Calculated properties

Compound	Space group	System	Theory	Remark	Result
tetragonal ZnCN2	I-42d, tetragonal	Zn-site Mg	r2SCAN with HSE06 band edges	further charges may be stable	zero phonon line (electron capture at charge +1) 4.68 eV; relaxation energy (electron capture at charge +1) 1.47 eV; mean phonon energy (electron capture at charge +1) 33 meV; lower bound on the Huang Rhys factor (electron capture at charge +1) 44.8; classical barrier to nonradiative capture (electron capture at charge +1) 1.76 eV; emission peak if radiative (electron capture at charge +1) 3.21 eV
Fmmm Cs2P3(111) on Pnma GeS(100)	-	-	r2SCAN+rVV10 with HSE06 band edges	-	valence offset (film less substrate) 0.86 eV; conduction offset (film less substrate) 0.56 eV
monoclinic Ca2VF8	C2/m, monoclinic	-	HSE06	-	sizes of the largest moments within atomic spheres (V) 0.76 μB
orthorhombic PdPt5Sn2	Pbam, orthorhombic	-	r²SCAN	-	colour CIELAB (L*) 84; colour CIELAB (a*) -1; colour CIELAB (b*) 4; colour CIELAB (C*) 4
monoclinic Ca3N2	C2/m, monoclinic	-	r²SCAN	-	volume 17.3 Å³/atom
hexagonal LuScO3	P63/mmc, hexagonal	p-type carriers	r2SCAN+SOC	-	Seebeck coefficient at 300 K (doping 1e+18 per cm³) 579 μV/K; Seebeck coefficient at 300 K (doping 1e+19 per cm³) 384 μV/K; Seebeck coefficient at 300 K (doping 1e+20 per cm³) 214 μV/K; Seebeck coefficient at 300 K (doping 1e+21 per cm³) 109 μV/K
O3-NaTiO2	R-3m, rhombohedral	-	r²SCAN	-	bulk modulus 133 GPa
orthorhombic Rb3InAs2	Ibam, orthorhombic	-	r2SCAN+rVV10	-	volume 36.0 Å³/atom
monoclinic AgNb(PO4)2	C2/m, monoclinic	-	r2SCAN+SOC	The holes are so heavy that they may hop rather than move in bands, which the calculation assumes	undoped Seebeck coefficient with scattering by density of states (900 K) -998 μV/K
trigonal In6PN4Sb	P3m1, trigonal	-	MS1	-	density of states within about 0.4 eV of the Fermi level 0.149 states/eV per atom
cubic NbWMn2	Fm-3m, cubic	-	MACE-MPA-0 (machine-learned potential)	-	energy of formation -0.06 eV/atom
rhombohedral Ca2LaNi9	R-3m, rhombohedral	-	r²SCAN	-	resistivity times mean free path along worst axis 20.8 ×10⁻¹⁶ Ω m²; spin polarisation of current 3 %
rhombohedral Ca3Ir2O6	R-3c, rhombohedral	using the Ca3Co2O6 cell parameters	HSE06	-	calculated band gap 1.40 eV
rhombohedral ordered Sr2AsBr0.5I0.5	R-3m, rhombohedral	-	HSE06	-	energy of formation -1.71 eV/atom
ZrS	I41md	(101) surface, ending in S over Zr, from the bulk band edges	HSE06	-	surface electron affinity 3.68 eV
rhombohedral Na3MnCr3Se8	R-3m, rhombohedral	-	r2SCAN shifted to the HSE06 gap	-	calculated onset above band gap 0.73 eV; onset of direct absorption at 10 per μm 1.42 eV; direct absorption at 589 nm 19 per μm; efficiency of an ideal solar cell 0.5 μm thick by direct absorption 0.1 %
trigonal SbTe2	P-3m1, trigonal	(01-11) slab	r2SCAN+rVV10	-	work function 4.74 eV
monoclinic Nb9WO25	C2, monoclinic	-	HSE06	-	sizes of the largest moments within atomic spheres (Nb) 0.17 μB
tetragonal MgIrZn2	P4/mmm, tetragonal	-	vdW-DF-cx	-	density of states within about 0.2 eV of the Fermi level 0.405 states/eV per atom; mean Fermi velocity 6.763 10⁵ m/s
monoclinic Cu4Ag2Au5	C2/m, monoclinic	-	r²SCAN	-	mean interband ε2 from 800 to 2500 nm 17
orthorhombic TiTaO3N	P212121, orthorhombic	(211) slab	r²SCAN	-	surface energy 1.30 J/m2
tetragonal AgAlSiSe4	I-4, tetragonal	missing Al atom	r2SCAN+rVV10 with HSE06 band edges	further charges may be stable	zero phonon line (electron capture at charge -2) 1.19 eV; relaxation energy (electron capture at charge -2) 0.55 eV; mean phonon energy (electron capture at charge -2) 30 meV; classical barrier to nonradiative capture (electron capture at charge -2) 0.18 eV; emission peak if radiative (electron capture at charge -2) 0.64 eV; emission width at 300 K (electron capture at charge -2) 0.42 eV
trigonal Sn2HfS3Se3	P3m1, trigonal	-	LDA	-	mean electron mass 0.41 m_e
tetragonal ordered Sn0.8Ge0.2Te	I4, tetragonal	-	HSE06	-	calculated band gap 0.59 eV
CaLaAuSe3	P21/m	-	r2SCAN+rVV10	-	mean Bader basin volume (Ca) 14.3 Å³; mean Bader basin volume (La) 21.2 Å³; mean Bader basin volume (Au) 22.6 Å³; mean Bader basin volume (Se) 33.0 Å³
tetragonal Ti4CuAg	P4/mmm, tetragonal	-	r²SCAN	-	volume 16.1 Å³/atom
CaRu2Ga3	P6/mmm	-	r²SCAN	-	absorption of a small sphere in water (400 to 700 nm) 16 μm²/μm³; absorption of a small sphere in water (700 to 1350 nm) 7.9 μm²/μm³
tetragonal ZnSnSb2(110) on top of tetragonal HgCdTe2(100) [zincblende (110)], lattice match 2	-	-	r2SCAN+rVV10 with dielectric-dependent hybrid r2SCAN band edges	not checked against measurements	valence offset (film less substrate) 0.54 eV; conduction offset (film less substrate) 0.36 eV
trigonal Rb3CaMn2Cl9	P-3m1, trigonal	-	r2SCAN+U+rVV10	-	electron mass (in the ab plane) 4.3 m_e; electron mass (along c) 26 m_e
BeZnGe2As4	I-4	electrons	HSE06+SOC	-	highest power factor over relaxation time (300 K) 16 ×10¹⁰ W/(m K² s); highest power factor over relaxation time (600 K) 55 ×10¹⁰ W/(m K² s); highest power factor over relaxation time (900 K) 100 ×10¹⁰ W/(m K² s)
AuAsAt	P-1	-	r2SCAN+rVV10	-	energy above hull 42 meV/atom; density 8.54 g/cm³; formation energy with spin-orbit coupling 0.033 eV/atom
Ta2Si contact to Si(111), with segregated Li	-	-	r2SCAN with HSE06 band edges	this method failed its lab check	electron barrier 0.45 eV; hole barrier 0.67 eV